Calculated properties

r²SCAN+rVV10 run on trigonal La3SbTe2 (No. 164) finished: total spin moment = 0.00 μB/formula unit
HSE06 hybrid DFT run on Ni3PtAg5 (Imm2) (remark: another spin order may be lower) finished: magnetic moment = 2.94 μB/formula unit
r2SCAN meta-GGA run on tetragonal Hf9HgPb2 (No. 123) finished: total spin moment = 0.00 μB/formula unit
r2SCAN meta-GGA run on Ta3Al (Pm-3n) finished: total magnetic moment = 0.00 μB/formula unit
HSE06+D3 run on LiCaN (Pnma) finished: net moment = 0.00 μB/formula unit
r²SCAN+rVV10 run on tetragonal YTiGe (No. 139) finished: magnetic moment per formula unit = 1.81 μB
r2SCAN meta-GGA run on monoclinic NiTa24S49 (No. 8) (remark: the magnetic order is undecided) finished: net magnetic moment = 2.05 μB/formula unit
r2SCAN meta-GGA run on rhombohedral UZrN2 (No. 166) finished: magnetic moment per formula unit = 2.1 μB
DFT (PBEsol) run on ZnMn2O4 (I41/amd) finished: magnetic moment per formula unit = 0.00 μB
AM05 run on tetragonal Ta2NbVSe16 (No. 97) (remark: another spin order may be lower) finished: net moment per formula unit = 0.54 μB
DFT (PBEsol) run on orthorhombic GdCoSn2 (No. 65) (remark: another spin order may be lower) finished: total magnetic moment = 7.00 μB per formula unit
r²SCAN+rVV10 run on orthorhombic PbC8Bi (No. 47) (remark: the magnetic order is undecided) finished: magnetic moment = 0.00 μB/formula unit